Calculated properties

According to DFT-r2SCAN, ZnTl2Cl2 in I4/mmm (on the lattice of HgTl2Cl2) has a ⟨ε∞⟩ of 4.278 and a static refractive index n(0) averaged over directions of 2.068.

According to EV93, Ag1 F6 Hf1 Rb1 in P312 has a ⟨ε∞⟩ of 2.024, a static refractive index n(0) averaged over directions of 1.423 and a birefringence Δn (ne − no) of -0.058.

According to DFT-PBEsol, B2 Ba1 Ca1 O6 Sr1 in Cm has a ⟨ε∞⟩ of 3.392 and a static refractive index n(0) averaged over directions of 1.842.

According to DFT-PBEsol, In2AlGaP3As in Cm (+1% biaxial strain in the (010) plane, other dimensions held) (remark: doubtful) has a ⟨ε∞⟩ of 11.16 and a static refractive index n(0) averaged over directions of 3.341.

At the DFT (LDA) level, ordered MgS₀.₂Se₀.₈ in I4/mmm ((001) biaxial strain, ε = -1.5%) shows a ⟨ε∞⟩ of 6.485, a static refractive index n(0) averaged over directions of 2.547 and a birefringence Δn (ne − no) of 0.010.

At the DFT-r2SCAN level, Cu5AuAs2 in I4/mmm (remark: doubtful) shows a ⟨ε∞⟩ of 8.172 and a static refractive index n(0) averaged over directions of 2.859.

According to DFT-r2SCAN, ordered K₀.₅Na₀.₅PbBr₃ in R3 has a ⟨ε∞⟩ of 3.806, a static refractive index n(0) averaged over directions of 1.951 and a birefringence Δn (ne − no) of 0.015.

At the DFT (LDA) level, elpasolite-type NaK₂GaF₆ in Fm3̄m shows a ⟨ε∞⟩ of 2.151, a static refractive index n(0) averaged over directions of 1.467 and a birefringence Δn (ne − no) of 0.000.